First-principles data

formula; space group; theory; result
TiCuGeAs; P4/nmm; r2SCAN meta-GGA; "Ti 3d PDOS per atom integrated over occupied states 3.0; titanium 3d band centre (filled states only, Fermi level at zero) -2.35 eV; Cu 3d PDOS per atom integrated over occupied states 9.7; copper 3d band centre (filled states only, Fermi level at zero) -3.72 eV; Ge 4s PDOS per atom integrated over occupied states 1.3; germanium 4s band centre (filled states only, Fermi level at zero) -9.17 eV"
HfCr₂S₄; C2/m, monoclinic; r2SCAN meta-GGA; "Cr 3d PDOS per atom integrated over occupied states 4.7; chromium 3d band centre (filled states only, Fermi level at zero) -2.92 eV; Hf 5d PDOS per atom integrated over occupied states 2.9; S 3p PDOS per atom integrated over occupied states 4.7; sulfur 3p band centre (filled states only, Fermi level at zero) -4.61 eV"
BiGa2SbO8; Cmmm; r2SCAN meta-GGA; "O 2p PDOS per atom integrated over occupied states 5.0; occupied O 2p band center relative to the valence band maximum -2.65 eV"
LuPdIn; P-62m; r2SCAN meta-GGA; "Lu 5d PDOS per atom integrated over occupied states 2.0; lutetium 5d band centre (filled states only, Fermi level at zero) -2.52 eV; Lu 4f PDOS per atom integrated over occupied states 14; lutetium 4f band centre (filled states only, Fermi level at zero) -5.16 eV; Pd 4d PDOS per atom integrated over occupied states 9.3; palladium 4d band centre (filled states only, Fermi level at zero) -3.42 eV"
InAu₂RhSr₈; P2/m, monoclinic; r2SCAN meta-GGA; "In 5p PDOS per atom integrated over occupied states 3.3; indium 5p band centre (filled states only, Fermi level at zero) -1.01 eV"
LiSrAsS3; P21/c; r2SCAN meta-GGA; "As 4s PDOS per atom integrated over occupied states 1.8; occupied As 4s band center relative to the valence band maximum -10.26 eV; As 4p PDOS per atom integrated over occupied states 2.8; S 3p PDOS per atom integrated over occupied states 5.0; occupied S 3p band center relative to the valence band maximum -1.99 eV"
AuAg₂CsBr₈; P1̄, triclinic; r2SCAN+rVV10; "Br 4p PDOS per atom integrated over occupied states 5.3; occupied Br 4p band center relative to the valence band maximum -2.29 eV"
Cu₈Sc₃; C2/m, monoclinic; r2SCAN meta-GGA; "Sc 3d PDOS per atom integrated over occupied states 2.1; scandium 3d band centre (filled states only, Fermi level at zero) -2.43 eV; Cu 3d PDOS per atom integrated over occupied states 9.7; copper 3d band centre (filled states only, Fermi level at zero) -3.34 eV"
Cs₂TeI₄Cl₂; I4/mmm, tetragonal; r2SCAN+rVV10; "Cs 5p PDOS per atom integrated over occupied states 6.0; occupied Cs 5p band center relative to the valence band maximum -7.39 eV; Te 5s PDOS per atom integrated over occupied states 2.0; occupied Te 5s band center relative to the valence band maximum -11.11 eV; Te 5p PDOS per atom integrated over occupied states 3.0; I 5p PDOS per atom integrated over occupied states 5.4"
MnNiAl2; P4/mmm; r2SCAN meta-GGA; "Mn 3d PDOS per atom integrated over occupied states 5.9; manganese 3d band centre (filled states only, Fermi level at zero) -2.37 eV; Ni 3d PDOS per atom integrated over occupied states 9.0; nickel 3d band centre (filled states only, Fermi level at zero) -2.49 eV; Al 3p PDOS per atom integrated over occupied states 2.4; aluminum 3p band centre (filled states only, Fermi level at zero) -4.22 eV"
Ga₂Pd₃S₂; R3̄m, rhombohedral; r2SCAN meta-GGA; "Pd 4d PDOS per atom integrated over occupied states 9.1; palladium 4d band centre (filled states only, Fermi level at zero) -3.61 eV; Ga 4s PDOS per atom integrated over occupied states 1.4; gallium 4s band centre (filled states only, Fermi level at zero) -5.85 eV; Ga 4p PDOS per atom integrated over occupied states 1.7; gallium 4p band centre (filled states only, Fermi level at zero) -3.85 eV"
Cu5Au6Sb; P2/m; r2SCAN meta-GGA; "Cu 3d PDOS per atom integrated over occupied states 9.8; copper 3d band centre (filled states only, Fermi level at zero) -2.49 eV; Au 5d PDOS per atom integrated over occupied states 9.7; gold 5d band centre (filled states only, Fermi level at zero) -4.83 eV; Sb 5s PDOS per atom integrated over occupied states 1.8; antimony 5s band centre (filled states only, Fermi level at zero) -9.65 eV"
Zn₆AgIr; Pmm2, orthorhombic; r2SCAN meta-GGA; "Ir 5d PDOS per atom integrated over occupied states 8.6; iridium 5d band centre (filled states only, Fermi level at zero) -2.70 eV; Ag 4d PDOS per atom integrated over occupied states 9.8; silver 4d band centre (filled states only, Fermi level at zero) -5.79 eV; Zn 3d PDOS per atom integrated over occupied states 10; zinc 3d band centre (filled states only, Fermi level at zero) -7.80 eV"
Ag₃SrSb₂; C2/m, monoclinic; r2SCAN+rVV10; "Ag 4d PDOS per atom integrated over occupied states 9.9; silver 4d band centre (filled states only, Fermi level at zero) -5.00 eV; Sb 5s PDOS per atom integrated over occupied states 1.7; antimony 5s band centre (filled states only, Fermi level at zero) -9.63 eV; Sb 5p PDOS per atom integrated over occupied states 4.2; antimony 5p band centre (filled states only, Fermi level at zero) -2.88 eV"
TaPtCoO₆; P4₂nm, tetragonal; r2SCAN+U; "Co 3d PDOS per atom integrated over occupied states 7.1; occupied Co 3d band center relative to the valence band maximum -2.81 eV; Pt 5d PDOS per atom integrated over occupied states 7.6; occupied Pt 5d band center relative to the valence band maximum -4.02 eV; Ta 5d PDOS per atom integrated over occupied states 2.3; occupied Ta 5d band center relative to the valence band maximum -4.85 eV"
Ag₃Pd₂La₂; C2/m, monoclinic; r2SCAN meta-GGA; "La 5d PDOS per atom integrated over occupied states 2.1; lanthanum 5d band centre (filled states only, Fermi level at zero) -2.39 eV; La 4f PDOS per atom integrated over occupied states 0.2; lanthanum 4f band centre (filled states only, Fermi level at zero) -2.46 eV; Pd 4d PDOS per atom integrated over occupied states 9.3; palladium 4d band centre (filled states only, Fermi level at zero) -3.23 eV"
In₂ScBa; P4/mmm, tetragonal; r2SCAN meta-GGA; "In 5p PDOS per atom integrated over occupied states 2.6; indium 5p band centre (filled states only, Fermi level at zero) -1.94 eV"
ThMn12-type Co₁₂Y; -; r2SCAN meta-GGA; "Y 4d PDOS per atom integrated over occupied states 2.4; yttrium 4d band centre (filled states only, Fermi level at zero) -2.94 eV; Co 3d PDOS per atom integrated over occupied states 7.8; cobalt 3d band centre (filled states only, Fermi level at zero) -2.96 eV"
RuEu₃O₇; Cmcm, orthorhombic; r2SCAN meta-GGA; "Eu 5d PDOS per atom integrated over occupied states 1.1; occupied Eu 5d band center relative to the valence band maximum -3.08 eV; Eu 4f PDOS per atom integrated over occupied states 6.2; occupied Eu 4f band center relative to the valence band maximum -0.99 eV; Ru 4d PDOS per atom integrated over occupied states 5.5; occupied Ru 4d band center relative to the valence band maximum -4.13 eV"
Pt2SbTe; R3m; r2SCAN+rVV10; "Pt 5d PDOS per atom integrated over occupied states 9.0; platinum 5d band centre (filled states only, Fermi level at zero) -3.40 eV; Sb 5s PDOS per atom integrated over occupied states 1.8; antimony 5s band centre (filled states only, Fermi level at zero) -9.19 eV; Sb 5p PDOS per atom integrated over occupied states 3.1; antimony 5p band centre (filled states only, Fermi level at zero) -3.32 eV"
TiZrCS; P3̄m1, trigonal; r2SCAN meta-GGA; "Zr 4d PDOS per atom integrated over occupied states 3.0; zirconium 4d band centre (filled states only, Fermi level at zero) -3.79 eV; Ti 3d PDOS per atom integrated over occupied states 2.8; titanium 3d band centre (filled states only, Fermi level at zero) -2.97 eV; C 2p PDOS per atom integrated over occupied states 3.4; carbon 2p band centre (filled states only, Fermi level at zero) -3.53 eV"
La3CoSiS7; P63; r2SCAN meta-GGA; "S 3p PDOS per atom integrated over occupied states 4.7; occupied S 3p band center relative to the valence band maximum -3.82 eV"
C₉H₁₀AgNO₂; P2₁, monoclinic; r2SCAN+rVV10; "Ag 4d PDOS per atom integrated over occupied states 9.8; occupied Ag 4d band center relative to the valence band maximum -2.22 eV; C 2p PDOS per atom integrated over occupied states 2.8; occupied C 2p band center relative to the valence band maximum -4.98 eV; O 2p PDOS per atom integrated over occupied states 4.7; occupied O 2p band center relative to the valence band maximum -3.57 eV"
Co₂AgK₃Cl₈; P3̄m1, trigonal; r2SCAN+U+rVV10; "Cl 3p PDOS per atom integrated over occupied states 5.7; occupied Cl 3p band center relative to the valence band maximum -2.36 eV"